First-principles data

We ran r2SCAN on matlockite-type BaBrF (space group P4/nmm) and found that its conventional cell volume is 153.1 Å³, its number of atoms in the cell is 6 and its volume per atom is 25.51 Å³.

We ran PBE on ScGaAl2N4 (space group P-42m) and found that its conventional cell volume is 95.70 Å³ and its number of formula units Z is 1.

When Be2PbS3 (space group P-3m1) is calculated with WC, the conventional cell volume (Z = 1) is 95.84 Å³.

When V3WO8 (space group Immm) is calculated with PET-OMat-S (machine-learned potential), the conventional cell volume is 264.7 Å³, the number of formula units Z is 2 and the volume per atom is 11.03 Å³.

We ran Stillinger-Weber (force field) on orthorhombic ordered CdSe0.2Te0.8 (space group #44) and found that its conventional cell volume (20 atoms) is 652.8 Å³.

When orthorhombic LuYO3 (space group #62) is calculated with r²SCAN+rVV10, the conventional cell volume is 266.8 Å³ and the number of formula units Z is 4.

When orthorhombic BSe (boron monoselenide) (space group #42) is calculated with rev-vdW-DF2, the conventional cell volume (Z = 8) is 263.6 Å³ and the volume per atom is 16.47 Å³.

We ran MS2 on B1 hafnium carbide and found that its conventional cell volume (8 atoms) is 98.84 Å³.

When tetragonal Mg6ZnGa (space group #139) is calculated with PBEsol, the conventional cell volume (Z = 2) is 323.6 Å³ and the volume per atom is 20.22 Å³.

We ran r2SCAN on tetragonal InGe2NbO8 (space group #119) and found that its conventional cell volume (Z = 2) is 274.3 Å³.

When hexagonal Ni2Mo6N9 (space group #193) is calculated with r2SCAN, the conventional cell volume is 341.4 Å³ and the number of atoms in the cell is 34.

We ran r2SCAN on monoclinic Pt10CoNi (space group #10) (remark: not the ground state) and found that its conventional cell volume is 179.9 Å³ and its number of atoms in the cell is 12.

We ran r2SCAN on monoclinic LiH2PO4 (lithium dihydrogen phosphate) (space group #4) and found that its conventional cell volume (Z = 2) is 151.7 Å³.

We ran r²SCAN+rVV10 on RuNiCuAl3 (space group Amm2) and found that its conventional cell volume is 155.2 Å³ and its number of atoms in the cell is 12.

We ran HSE06 on tetragonal Ta3Ni4 (space group #139) and found that its conventional cell volume (14 atoms) is 191.1 Å³ and its volume per atom is 13.65 Å³.

When monoclinic TeAsI (space group #11) is calculated with r²SCAN+D3(BJ), the conventional cell volume is 197.4 Å³ and the number of atoms in the cell is 6.

We ran r2SCAN on orthorhombic Sr2AuN (space group #63) and found that its conventional cell volume (16 atoms) is 375.5 Å³.

When Mg3ZnSe2S2 (space group Cm) is calculated with r2SCAN, the conventional cell volume is 376.3 Å³ and the number of formula units Z is 2.

When tetragonal Ti2RhIr (space group #139) is calculated with PBE, the conventional cell volume is 120.3 Å³, the number of atoms in the cell is 8 and the volume per atom is 15.04 Å³.

When BaSr2Ga2Sn2 (space group Immm) is calculated with r2SCAN, the conventional cell volume is 451.5 Å³, the number of formula units Z is 2 and the volume per atom is 32.25 Å³.

We ran PBE on Sc5AlN6 (space group P31m) and found that its conventional cell volume (12 atoms) is 155.6 Å³.

We ran PET-OMat-S (machine-learned potential) on tetragonal KMgSb (space group #129) and found that its conventional cell volume is 195.7 Å³ and its number of formula units Z is 2.

We ran LDA on tetragonal Y4RuCu3 (space group #123) and found that its conventional cell volume is 151.2 Å³ and its number of formula units Z is 1.

We ran HSE06 on rhombohedral AgLuTe2 (space group #166) and found that its conventional cell volume (hexagonal axes) is 343.2 Å³ and its number of atoms in the cell is 12.

When CaZnGeS4 (space group I-4) is calculated with PBEsol, the conventional cell volume is 301.8 Å³, the number of atoms in the cell is 14 and the volume per atom is 21.56 Å³.

We ran r2SCAN on triclinic NaGa2F7 (space group #1) and found that its conventional cell volume (Z = 2) is 260.2 Å³.

When B2 AuMg (space group #221) is calculated with PET-OMat-S (machine-learned potential), the conventional cell volume is 36.09 Å³ and the number of atoms in the cell is 2.

We ran r²SCAN+D4 on orthorhombic SiS (silicon monosulfide) (space group #36) and found that its conventional cell volume is 178.3 Å³ and its number of formula units Z is 4.

We ran r2SCAN on tetragonal MnFe2Pd9 (space group #123) and found that its conventional cell volume (Z = 1) is 174.2 Å³.

When orthorhombic Nb4MnRu (space group #38) is calculated with PBEsol, the conventional cell volume is 187.3 Å³ and the number of formula units Z is 2.

When tetragonal GdAgS2 (space group #109) is calculated with PET-OMat-S (machine-learned potential), the conventional cell volume is 364.3 Å³, the number of formula units Z is 4 and the volume per atom is 22.77 Å³.

We ran r2SCAN on cubic In4As3P (space group #215) and found that its conventional cell volume is 222.2 Å³ and its number of formula units Z is 1.